Calculations on Zr2Co2Ge in C2/c with r2SCAN yield a principal component of the electric field gradient at the zirconium site of 4.64 ×10²¹ V/m², a quadrupole asymmetry parameter for zirconium of 0.75, a Zr NQCC (absolute value) of 19.7 MHz, a highest Zr NQR frequency of 5.44 MHz, a principal component of the electric field gradient at the cobalt site of -3.10 ×10²¹ V/m² and a quadrupole asymmetry parameter for cobalt of 0.90.

As measured, Au0.5Pt0.5 (alloy) has a band gap of 0 eV (metallic, no gap). Calculations on PtAu in #221 with r2SCAN+SOC yield a theoretical E_gap of 0.0 eV.

Calculations on Ru2CrGa in P4/mmm with r2SCAN yield a C11 of 380 GPa, a C12 of 165 GPa, a C13 of 168 GPa, a C33 of 380 GPa, a C44 of 154 GPa and a C66 of 156 GPa.

With r2SCAN+rVV10, we obtain for amorphous Ti0.51Nb0.35Ta0.14O2.25 (remark: a learned potential made the glass) a dens. of 4.76 g/cc.

Calculations on a film of Hf(0001) (P6_3/mmc) on Ba3MgNb2O9(0001) (P-3m1) with r2SCAN+rVV10 (remark: this method failed a lab check: work of separation) yield a work of separation of 1.31 J m⁻².

Calculations on Hf2Ru3Sn in P4/mmm with r2SCAN yield a N(EF) of 0.23 per eV per atom.

With r2SCAN+rVV10, we obtain for the SnGeO3(100) surface in #14 (outermost layer O, subsurface Ge) a γ_surf of 0.1 J m⁻².

With BEEF-vdW, we obtain for the (111) surface of Pd2P in Fm-3m (16.3 Å film) a DOS near EF (about ±0.2 eV) of 0.619 states/eV per atom.